Within HSE06, Zn3TeS2 in Cc is found to have a computed direct band gap of 2.58 eV, a computed band gap in the presence of spin-orbit coupling of 2.47 eV and a computed direct band gap with SOC of 2.47 eV.
Within HSEsol, KRhAu$_3$C$_6$N$_6$ in P312, trigonal is found to have a computed band gap of 0.00 eV.